Compound	Space group	Case	Theory	Remark	Result
Sr2ZnS3	No. 62	at 300 K	r²SCAN	-	size of cubic forces relative to harmonic forces in per cent for classical thermal motion 20; % of heat-carrying phonon scattering from 4ph processes 7; coherence contribution to lattice thermal conductivity in percent 9
Ba2MnZn2As2O2	I4/mmm	-	r²SCAN	without LO-TO splitting	ω_max(Γ) 393 cm⁻¹
YBiSe3	No. 11	-	r2SCAN+rVV10	-	electron DOS mass mde 1.8 m0; Nc at 300 K 6.1e+19 cm^-3; ΔE to next CB 0.09 eV; hole mass 0.66 m0; effective hole mass for density of states calculations 1.4 m0; valence-band effective DOS at 300 K 4.4e+19 cm^-3
C10H14MnO9	P-1	-	r2SCAN+rVV10	-	E_form -0.7 eV per atom
Ca2SnO4 (010)/LaGaO3 (110) stack	-	-	r2SCAN+rVV10 with HSE06 band edges	-	VBO (Ca2SnO4 − LaGaO3) -0.06 eV; CBO (Ca2SnO4 − LaGaO3) -1.09 eV
C5FeO5	No. 15	-	r²SCAN	-	CBM effective mass 3.73 m0
YIrP	I41md	-	r²SCAN	-	real part of the dielectric function at 633 nm 1.7; imaginary part of the dielectric function at 633 nm 15
Zn2TaN3	No. 36	N-on-Zn antisite defect (NZn), in equilibrium with the phases into which the crystal would decompose	r2SCAN with HSE06 band edges	-	formation energy in the +3 charge state with the Fermi level at the valence band maximum 2.63 eV; formation energy in the +2 charge state with the Fermi level at the valence band maximum 3.56 eV; formation energy in the +1 charge state with the Fermi level at the valence band maximum 4.25 eV; formation energy in the 0 charge state with the Fermi level at the valence band maximum 6.08 eV; formation energy in the -1 charge state with the Fermi level at the valence band maximum 7.67 eV; formation energy in the -2 charge state with the Fermi level at the valence band maximum 10.15 eV
amorphous Hf31Y26Al24La19 oxide	-	-	r2SCAN+rVV10	a learned potential made the glass	density (d) 6.379 g/cm^3; E 118.406 GPa; ⟨CN_cation⟩ 5.991; mean bond distance 2.191 Å; ΔE_form -3.663 eV per atom
Sc2IrO6	No. 136	at 600 K	r²SCAN	-	median mean free path of heat-carrying phonons 27 nm; median vg of heat-carrying phonons 3.5 km/s; median relaxation time τ of the heat carriers 6.6 ps
methane (CH4)	No. 217	at 2 GPa	vdW-DF3-opt2	without LO-TO splitting	ω_max(Γ) 3106 cm⁻¹
ZrHg7As16	C2	-	r2SCAN+rVV10	-	atomic volume 24 Å³/atom
Ra2CuPoO6	I4/mmm	-	r2SCAN+U	-	average Bader volume of Ra 24.8 Å^3; average Bader volume of Cu 9.6 Å^3; average Bader volume of Po 11.7 Å^3; average Bader volume of O 13.3 Å^3
PdTi3S6	No. 148	-	r²SCAN	-	shortest Ti–S distance 2.40 Å; shortest Pd–S distance 2.51 Å
Rb3Tl3CrCl8	No. 12	-	r2SCAN+U+rVV10	-	Weiss temperature -0.26 K
ZnSb2F8	No. 12	-	r2SCAN+rVV10	-	average Bader volume of Zn 8.6 Å^3; average Bader volume of Sb 17.1 Å^3; average Bader volume of F 14.0 Å^3